o-LuFeO₃ by PBE0 -> conventional cell volume (Z = 4) 219.0 Å³
tetragonal SrNiRhSi₂ (space group I-4m2, No. 119) by DFT (r2SCAN) -> conventional cell volume (10 atoms) 173.0 Å³
orthorhombic ZrFeSi (space group Pnma, No. 62) by DFT (PBE) -> conventional cell volume 178.8 Å³, number of formula units Z 4
Mg2Pd8Sb (space group C2/m) by DFT (r2SCAN) -> conventional cell volume (22 atoms) 344.7 Å³